Calculated properties

Within rev-vdW-DF2, AsFI2 (Cm) is found to have a cell volume of 249.4 Å³ and a number of atoms in the cell of 8.
Within HSE06, Ti2NbNi3Cu3Al3 (Imm2) is found to have a unit cell volume of 315.3 Å³ and a number of atoms in the cell of 24.